Computed values

* B2 TmZn: DFT (r2SCAN) formation energy -0.4 eV/atom